Q: What does PET-MAD-S 1.6 (machine-learned potential) give for Ti₃Ge₅As (space group No. 5)?
A: The frequency of the lowest Γ-point optical mode (negative values denote imaginary frequencies) is 102.7 cm-1.

Task: estimate the DFT (PBEsol) result for Pt2Mo-type VNi2 (space group Immm) (-2.4% biaxial strain in the (001) plane).
Answer: frequency of the lowest Γ-point optical mode (negative values denote imaginary frequencies) 207.1 cm-1

Task: estimate the hybrid DFT (HSE06) result for Cr2InB (space group P63/mmc) (remark: doubtful).
Answer: frequency of the lowest Γ-point optical mode (negative values denote imaginary frequencies) 59.11 cm-1

Task: estimate the DFT (PBEsol) result for TiNi₃Cu₂ (space group No. 123).
Answer: frequency of the lowest Γ-point optical mode (negative values denote imaginary frequencies) 134.2 cm-1

Task: estimate the PET-OMAD-S (machine-learned potential) result for LiZnGe (space group No. 194).
Answer: frequency of the lowest Γ-point optical mode (negative values denote imaginary frequencies) -52.68 cm-1

Q: What does optB88-vdW give for GaAsSSe3 (space group P1)?
A: The frequency of the lowest Γ-point optical mode (negative values denote imaginary frequencies) is 37.78 cm-1.

Task: estimate the MACE-MPA-0 (machine-learned potential) result for Sc₃CoAl₃Si₂ (space group No. 189).
Answer: frequency of the lowest Γ-point optical mode (negative values denote imaginary frequencies) 149.9 cm-1

Task: estimate the DFT (PBEsol) result for Li₃YSc₂S₃Te₃ (space group No. 157) (+1.6% biaxial strain in the (10-10) plane, other dimensions held).
Answer: frequency of the lowest Γ-point optical mode (negative values denote imaginary frequencies) 61.40 cm-1

Task: estimate the DFT (PBEsol) result for ordered BaS₀.₂₅Se₀.₇₅ (space group No. 166).
Answer: frequency of the lowest Γ-point optical mode (negative values denote imaginary frequencies) 49.94 cm-1, average electronic part of the relative permittivity 5.378, directionally averaged lattice thermal conductivity κ_L at 300 K 4.627 W/(m·K), phonon thermal conductivity κ_ph in the plane normal to c at 300 K 4.625 W/(m·K), lattice thermal conductivity parallel to c (300 K) 4.633 W/(m·K) and directionally averaged lattice thermal conductivity at 300 K without isotope scattering 4.685 W/(m·K)

Q: What does DFT (PBEsol) give for LaNiZn (space group No. 129)?
A: The frequency of the lowest Γ-point optical mode (negative values denote imaginary frequencies) is 78.18 cm-1, the phonon-limited in-plane resistivity ρ_ab at 300 K is 25.16 micro-ohm cm, the phonon-limited resistivity along the c axis at 300 K is 83.84 micro-ohm cm, the e-ph coupling constant is 0.619 and the electron mean free path at 300 K is 3.728 nm.

Q: What does DFT (r2SCAN) give for LaMnCoP₂ (space group No. 119)?
A: The frequency of the lowest Γ-point optical mode (negative values denote imaginary frequencies) is 118.7 cm-1.

Task: estimate the DFT (PBEsol) result for MgGeN₂ (space group No. 194).
Answer: frequency of the lowest Γ-point optical mode (negative values denote imaginary frequencies) -82.16 cm-1

Task: estimate the MACE-MPA-0 (machine-learned potential) result for TiMnCo₆ (space group No. 123).
Answer: frequency of the lowest Γ-point optical mode (negative values denote imaginary frequencies) 140.8 cm-1

Q: What does r2SCAN+D3(BJ)-ATM give for In₂O₃ (space group No. 148)?
A: The frequency of the lowest Γ-point optical mode (negative values denote imaginary frequencies) is 112.7 cm-1, the average electronic part of the relative permittivity is 4.230 and the isotropically averaged refractive index n(λ → ∞) is 2.057.
When In2O3 (Ia-3) is measured, the refractive index is 1.958. When In2O3 (bixbyite, Ia-3) is measured, the electronic permittivity is 4.6.

Task: estimate the DFT (r2SCAN) result for CoFeO₃ (space group No. 161) (remark: doubtful).
Answer: frequency of the lowest Γ-point optical mode (negative values denote imaginary frequencies) -465.4 cm-1

Task: estimate the DFT (r2SCAN) result for Cd4Se3Te (space group Pmm2).
Answer: frequency of the lowest Γ-point optical mode (negative values denote imaginary frequencies) 34.59 cm-1, directionally averaged lattice thermal conductivity κ_L at 300 K 4.832 W/(m·K) and directionally averaged lattice thermal conductivity at 300 K without isotope scattering 4.894 W/(m·K)